Computed values

the zirconium manganese silicide ZrMn₂Si₂ (I4/mmm) was studied in r²SCAN, where its unit cell volume (10 atoms) equals 144.8 Å³.

intermetallic AgBi₃ (Pm) was studied in r²SCAN+rVV10, where its volume of the conventional unit cell (80 atoms) equals 2470 Å³.

Within PBE+D3(BJ), Sb2O3 (P-3m1) is found to have a volume of the conventional unit cell of 72.48 Å³, a number of atoms in the cell of 5 and a volume per atom of 14.50 Å³.

Pb3HgSe2Te2 (R3m) was studied in PBEsol, where its volume of the unit cell (hexagonal axes, 24 atoms) equals 702.5 Å³.

intermetallic PdAu (Pm-3m) was studied in WC, where its unit cell volume (Z = 1) equals 31.86 Å³.

the yttrium indium nitride YIn₄N₅ (Pmn2₁) was studied in r²SCAN, where its volume of the conventional unit cell equals 1238 Å³ and its number of atoms in the cell equals 80.

the titanium aluminum antimonide Ti₅AlSb₃ (P6₃/mcm) was studied in r²SCAN, where its unit cell volume equals 322.2 Å³ and its number of atoms in the cell equals 18.

SrHfSe3 (I4/mcm) was studied in HSE06, where its conventional cell volume equals 532.1 Å³ and its number of formula units Z equals 4.